crystal & symmetry & functional & remark & result \\
\hline
monoclinic K$_{2}$HgSe$_{2}$ & No. 12 & r²SCAN+rVV10 & - & cell volume V (10 atoms) 339.8 Å³ \\
NaBa2O6I & Fm-3m & SevenNet-l3i5 (machine-learned potential) & - & cell volume V (40 atoms) 606.0 Å³; volume per atom 15.15 Å³ \\
tetragonal ZnTh$_{2}$N$_{2}$ & No. 139 & r²SCAN & - & cell volume V 212.6 Å³; number of atoms in the cell 10 \\
hexagonal WCo$_{7}$ & No. 187 & r²SCAN & - & cell volume V (8 atoms) 88.64 Å³; volume per atom 11.08 Å³ \\
Si3P4 & Fd-3m & HISS & - & cell volume V (56 atoms) 933.8 Å³ \\
Hf2Si & I4/mcm & r²SCAN & - & cell volume V (Z = 4) 222.4 Å³ \\
orthorhombic Rb$_{2}$PbSnIBr$_{5}$ & No. 47 & PBEsol & - & cell volume V 406.3 Å³; number of atoms in the cell 10 \\
wurtzite ZnSe & - & PET-OMat-S (machine-learned potential) & - & cell volume V 94.59 Å³; number of atoms in the cell 4; volume per atom 23.65 Å³ \\
Au2TeSe & Cmc21 & HSE06 & doubtful: it relaxed to a cell whose proportions differ from the given one's by over 8% & cell volume V 415.3 Å³; number of atoms in the cell 16 \\
trigonal Ga$_{2}$SbNAs$_{2}$ & No. 156 & r²SCAN & - & cell volume V (12 atoms) 240.7 Å³ \\
K2NiF4-type Sr$_{2}$TiO$_{4}$ & - & SOGGA11 & - & cell volume V (14 atoms) 200.4 Å³ \\
monoclinic LuZnFeO$_{4}$ & No. 12 & HSE06 & - & cell volume V 340.5 Å³; number of formula units Z 4; volume per atom 12.16 Å³ \\
tetragonal Sc$_{2}$SbTe & No. 123 & r²SCAN+rVV10 & - & cell volume V 100.4 Å³; number of formula units Z 1 \\
hexagonal Ni$_{2}$Ge & No. 194 & r²SCAN & - & cell volume V (6 atoms) 69.06 Å³ \\
orthorhombic Sc$_{3}$IrCu & No. 63 & r²SCAN & - & cell volume V (Z = 4) 373.8 Å³; volume per atom 18.69 Å³ \\
hexagonal Au$_{3}$Ag$_{3}$Al$_{2}$ & No. 189 & PBEsol & - & cell volume V (8 atoms) 131.9 Å³ \\
tetragonal SnSe$_{2}$ & No. 136 & PET-OMAD-S+D3(BJ) (machine-learned potential) & - & cell volume V (Z = 2) 158.3 Å³; volume per atom 26.39 Å³ \\
cubic Yb & No. 225 & r²SCAN & - & cell volume V 136.3 Å³; number of atoms in the cell 4; volume per atom 34.07 Å³ \\
tetragonal Hg$_{4}$Te$_{3}$S & No. 121 & r²SCAN & - & cell volume V 525.8 Å³; number of atoms in the cell 16; volume per atom 32.86 Å³ \\
2H-CuGaO2 & P63/mmc & PBEsol & - & cell volume V 87.16 Å³; number of atoms in the cell 8 \\
Nb3CrAl2C2 & P3m1 & MS0 & - & cell volume V (8 atoms) 108.8 Å³ \\
fluorite-type PtAl2 & Fm-3m & WC & - & cell volume V 206.2 Å³; number of formula units Z 4 \\
rhombohedral PbTiO$_{3}$ & No. 160 & PET-OMat-S+D3(BJ) (machine-learned potential) & - & cell volume V (hexagonal axes) 188.3 Å³; number of formula units Z 3 \\
orthorhombic NbO$_{2}$F & No. 74 & SevenNet-0 (machine-learned potential) & - & cell volume V (16 atoms) 254.5 Å³ \\